Simulation summary

crystal & symmetry & functional & result \\
\hline
NiCu2Zn & P4/mmm & DFT (LDA) & cell volume 43.90 Å³; number of formula units Z 1 \\
InGaPS & P-3m1 & r2SCAN+rVV10 & conventional cell volume (8 atoms) 187.2 Å³ \\
NbOTe & Cmmm & DFT-PBE & unit cell volume (Z = 4) 226.7 Å³; volume per atom 18.89 Å³ \\
wurtzite GaAs & P63mc & LAK & unit cell volume 95.46 Å³; number of atoms in the cell 4 \\
monoclinic SrCaPb$_2$TeSe$_3$ & Pm, monoclinic & DFT-r2SCAN & cell volume V 246.0 Å³; number of atoms in the cell 8 \\
trigonal CuNBr & P$\bar{3}$m1, trigonal & r2SCAN+D4 & volume of the unit cell 128.7 Å³; number of formula units Z 2 \\
hexagonal Pb$_3$IF$_5$ & P$\bar{6}$m2, hexagonal & DFT-r2SCAN & unit-cell volume 189.3 Å³; number of formula units Z 1; volume per atom 21.03 Å³ \\
orthorhombic La$_3$AlGe$_3$ & Imm2, orthorhombic & r2SCAN+rVV10 & cell volume (14 atoms) 356.0 Å³ \\
tetragonal Ta$_3$W$_2$ & I4/mmm, tetragonal & DFT-r2SCAN & conventional cell volume 170.3 Å³; number of formula units Z 2 \\
monoclinic InGa$_2$Sb$_3$ & Cc, monoclinic & r2SCAN+rVV10 & volume of the conventional unit cell (Z = 4) 728.9 Å³ \\
HfMnH7 & R3m & DFT-r2SCAN & cell volume (hexagonal axes) 183.6 Å³; number of formula units Z 3 \\
orthorhombic Zn$_2$SnGeN$_4$ & Pmn2$_1$, orthorhombic & DFT-PBEsol & conventional cell volume 196.8 Å³; number of atoms in the cell 16 \\